DFT results

* MoLa2N4 in P21, No. 4: r2SCAN+rVV10 unit cell volume 236.9 Å³, number of atoms in the cell 14, volume per atom 16.92 Å³
* Rh4Ca3Ge13 in Pm-3n, No. 223: r2SCAN meta-GGA unit cell volume (Z = 2) 734.4 Å³, volume per atom 18.36 Å³
* IrV7 in I4/mmm, No. 139: r2SCAN meta-GGA unit cell volume 211.2 Å³, number of formula units Z 2, volume per atom 13.20 Å³
* CSi7 in I-42m, No. 121: PET-MAD-S 1.6 (machine-learned potential) unit cell volume (16 atoms) 274.0 Å³